First-principles data

Task: estimate the r²SCAN+U result for TiMnBa₂O₆ in R3̄m.
Answer: K/G 1.79, speed of longitudinal sound waves 6.36 km s⁻¹, shear sound velocity 3.60 km s⁻¹, mean sound velocity vm 4.00 km s⁻¹, Debye temp. 506 K and κph,min 1.4 W/m-K

Q: What does r2SCAN give for Cr₅KS₈ in C2/m?
A: The K/G is 1.57, the speed of longitudinal sound waves is 5.65 km s⁻¹, the shear sound velocity is 3.32 km s⁻¹, the mean sound velocity vm is 3.68 km s⁻¹, the Debye temp. is 414 K and the κph,min is 0.98 W/m-K.

Task: estimate the r2SCAN result for La3AsO3 in C2/m.
Answer: K/G 2.85, speed of longitudinal sound waves 4.62 km s⁻¹, shear sound velocity 2.26 km s⁻¹, mean sound velocity vm 2.53 km s⁻¹, Debye temp. 273 K and κph,min 0.66 W/m-K

Q: What does r2SCAN give for Ni₄MnV in C2/m (remark: metallic, and in good metals electrons carry most of the heat)?
A: The K/G is 2.07, the speed of longitudinal sound waves is 5.96 km s⁻¹, the shear sound velocity is 3.23 km s⁻¹, the mean sound velocity vm is 3.60 km s⁻¹, the Debye temp. is 479 K and the κph,min is 1.4 W/m-K.

Q: What does r2SCAN give for Sn₄IrNi₂ in C2/m (remark: metallic, and in good metals electrons carry most of the heat)?
A: The K/G is 2.35, the speed of longitudinal sound waves is 4.41 km s⁻¹, the shear sound velocity is 2.30 km s⁻¹, the mean sound velocity vm is 2.57 km s⁻¹, the Debye temp. is 289 K and the κph,min is 0.71 W/m-K.

Task: estimate the r2SCAN result for Ga₂Ru₄CrSc in P4/mmm (remark: metallic, and in good metals electrons carry most of the heat).
Answer: K/G 2.37, speed of longitudinal sound waves 6.01 km s⁻¹, shear sound velocity 3.12 km s⁻¹, mean sound velocity vm 3.49 km s⁻¹, Debye temp. 432 K and κph,min 1.2 W/m-K

Task: estimate the r2SCAN result for OsCsC₃O₃Cl₃ in P2₁/c.
Answer: K/G 2.09, speed of longitudinal sound waves 1.92 km s⁻¹, shear sound velocity 1.04 km s⁻¹, mean sound velocity vm 1.16 km s⁻¹, Debye temp. 120 K and κph,min 0.27 W/m-K

Task: estimate the r2SCAN result for TbCu2Si2 in I4/mmm (remark: metallic, and in good metals electrons carry most of the heat).
Answer: K/G 1.57, speed of longitudinal sound waves 5.66 km s⁻¹, shear sound velocity 3.33 km s⁻¹, mean sound velocity vm 3.69 km s⁻¹, Debye temp. 439 K and κph,min 1.1 W/m-K

Task: estimate the r2SCAN result for Cu₁₂Sb₃AsS₁₆ in Amm2.
Answer: K/G 2.50, speed of longitudinal sound waves 5.05 km s⁻¹, shear sound velocity 2.58 km s⁻¹, mean sound velocity vm 2.89 km s⁻¹, Debye temp. 322 K and κph,min 0.80 W/m-K

Q: What does r2SCAN give for Ru₂Gd₅O₁₂ in C2/m?
A: The K/G is 2.33, the speed of longitudinal sound waves is 5.79 km s⁻¹, the shear sound velocity is 3.02 km s⁻¹, the mean sound velocity vm is 3.38 km s⁻¹, the Debye temp. is 422 K and the κph,min is 1.2 W/m-K.

Q: What does r2SCAN give for Rh₂CaSr₂ in Immm (remark: metallic, and in good metals electrons carry most of the heat)?
A: The K/G is 2.17, the speed of longitudinal sound waves is 3.61 km s⁻¹, the shear sound velocity is 1.93 km s⁻¹, the mean sound velocity vm is 2.15 km s⁻¹, the Debye temp. is 215 K and the κph,min is 0.47 W/m-K.

Q: What does r2SCAN give for IrLaCa₂O₆ in P2₁/c?
A: The K/G is 2.53, the speed of longitudinal sound waves is 5.65 km s⁻¹, the shear sound velocity is 2.88 km s⁻¹, the mean sound velocity vm is 3.22 km s⁻¹, the Debye temp. is 401 K and the κph,min is 1.1 W/m-K.

Task: estimate the r2SCAN result for CaMg₂S₃O₁₂ in P6₃/m.
Answer: K/G 1.01, speed of longitudinal sound waves 5.64 km s⁻¹, shear sound velocity 3.68 km s⁻¹, mean sound velocity vm 4.04 km s⁻¹, Debye temp. 521 K and κph,min 1.4 W/m-K

Task: estimate the r²SCAN+rVV10 result for Ba2ZnSbP in P21/m.
Answer: K/G 1.84, speed of longitudinal sound waves 3.46 km s⁻¹, shear sound velocity 1.94 km s⁻¹, mean sound velocity vm 2.16 km s⁻¹, Debye temp. 199 K and κph,min 0.39 W/m-K

Task: estimate the r2SCAN result for Ni₈Fe₃ in C2/m (remark: metallic, and in good metals electrons carry most of the heat).
Answer: K/G 2.17, speed of longitudinal sound waves 6.16 km s⁻¹, shear sound velocity 3.29 km s⁻¹, mean sound velocity vm 3.67 km s⁻¹, Debye temp. 494 K and κph,min 1.4 W/m-K

Task: estimate the r2SCAN result for AuPd in Pmma (remark: metallic, and in good metals electrons carry most of the heat).
Answer: K/G 4.26, speed of longitudinal sound waves 3.75 km s⁻¹, shear sound velocity 1.59 km s⁻¹, mean sound velocity vm 1.79 km s⁻¹, Debye temp. 211 K and κph,min 0.60 W/m-K

Task: estimate the r2SCAN result for Al₅CuIrLa in Imm2 (remark: metallic, and in good metals electrons carry most of the heat).
Answer: K/G 1.71, speed of longitudinal sound waves 5.45 km s⁻¹, shear sound velocity 3.13 km s⁻¹, mean sound velocity vm 3.47 km s⁻¹, Debye temp. 394 K and κph,min 0.95 W/m-K

Q: What does r2SCAN give for Rh₆ScAs₄ in P6̄m2 (remark: metallic, and in good metals electrons carry most of the heat)?
A: The K/G is 3.46, the speed of longitudinal sound waves is 5.36 km s⁻¹, the shear sound velocity is 2.45 km s⁻¹, the mean sound velocity vm is 2.76 km s⁻¹, the Debye temp. is 332 K and the κph,min is 0.93 W/m-K.

Q: What does r2SCAN give for ordered RhSn₀.₂₅Ge₀.₇₅ in Pm (remark: metallic, and in good metals electrons carry most of the heat)?
A: The K/G is 2.95, the speed of longitudinal sound waves is 4.69 km s⁻¹, the shear sound velocity is 2.27 km s⁻¹, the mean sound velocity vm is 2.55 km s⁻¹, the Debye temp. is 301 K and the κph,min is 0.81 W/m-K.

Task: estimate the r2SCAN result for PdAu2Sn2Sb2 in C2/m (remark: metallic, and in good metals electrons carry most of the heat).
Answer: K/G 3.13, speed of longitudinal sound waves 3.49 km s⁻¹, shear sound velocity 1.65 km s⁻¹, mean sound velocity vm 1.86 km s⁻¹, Debye temp. 194 K and κph,min 0.46 W/m-K

Task: estimate the r2SCAN result for ZnZr₂ in Cmcm (remark: metallic, and in good metals electrons carry most of the heat).
Answer: K/G 2.66, speed of longitudinal sound waves 4.68 km s⁻¹, shear sound velocity 2.34 km s⁻¹, mean sound velocity vm 2.63 km s⁻¹, Debye temp. 288 K and κph,min 0.71 W/m-K

Task: estimate the r2SCAN result for GaLi₂ in Cmcm (remark: metallic, and in good metals electrons carry most of the heat).
Answer: K/G 1.13, speed of longitudinal sound waves 5.04 km s⁻¹, shear sound velocity 3.21 km s⁻¹, mean sound velocity vm 3.53 km s⁻¹, Debye temp. 423 K and κph,min 1.0 W/m-K

Q: What does r2SCAN give for Al₄CoGd₂Ge₂ in I4/mmm (remark: metallic, and in good metals electrons carry most of the heat)?
A: The K/G is 1.35, the speed of longitudinal sound waves is 5.55 km s⁻¹, the shear sound velocity is 3.39 km s⁻¹, the mean sound velocity vm is 3.74 km s⁻¹, the Debye temp. is 421 K and the κph,min is 0.98 W/m-K.

Q: What does r2SCAN give for BaZnGa2Si in Imm2 (remark: metallic, and in good metals electrons carry most of the heat)?
A: The K/G is 1.43, the speed of longitudinal sound waves is 4.49 km s⁻¹, the shear sound velocity is 2.70 km s⁻¹, the mean sound velocity vm is 2.99 km s⁻¹, the Debye temp. is 320 K and the κph,min is 0.71 W/m-K.